According to DFT (r2SCAN), N4Ti3V (P63/mmc) has a crystallographic density Dx of 5.59 g/cm³, an energy relative to competing phases of 69 meV atom⁻¹, an energy of cohesion of 6.46 eV per atom and a density of states at the Fermi level of 0.47 per eV per atom. At the DFT (r2SCAN) level, LaN6Ti4 (Cmcm) shows a crystallographic density Dx of 5.70 g/cm³, an energy relative to competing phases of 7 meV atom⁻¹, an energy of cohesion of 6.42 eV per atom and a density of states at the Fermi level of 0.22 per eV per atom. At the r2SCAN+U level, Ba2BiGaO5 (Pbcm) shows a crystallographic density Dx of 7.21 g/cm³. According to DFT (PBEsol), Ba2O6SnTi (P4/mmm) has a crystallographic density Dx of 6.713 g/cm³, an average nearest-neighbor distance of 2.160 Å, a unit-cell parameter a of 4.056 Å, a length of lattice vector c of 8.076 Å and an average Ti-site bond length (6 nearest neighbors) of 1.999 Å.